Crystal & Space group & Theory & Result \\
\hline
HfZrN & Cmmm, #65 & HSE06 & conventional cell volume 187.9 Å³; number of atoms in the cell 12; volume per atom 15.66 Å³ \\
Mo$_{3}$Rh$_{2}$Pt & P4/mmm, #123 & PBEsol & conventional cell volume 86.80 Å³; number of formula units Z 1; volume per atom 14.47 Å³ \\